DFT results

rhombohedral TaNb2WC4 (space group R3m), R3m atomic arrangement with 10% mixed pairs | HSE06 hybrid DFT (remark: doubtful: it includes the strain energy of another functional's geometry) | ΔE relative to the R3m ordered structure (20% unlike pairs) 5.501 meV/atom